First-principles data

| crystal | symmetry | system | theory | adsorption energy E_ads of CO calculated with the HSE06 hybrid functional [eV] |
|---|---|---|---|---|
| Bi3Mn2O6Cl | P2/c | (010) surface | the study of adsorption in HSE06 (starting from r2SCAN's structures) | 0.00 |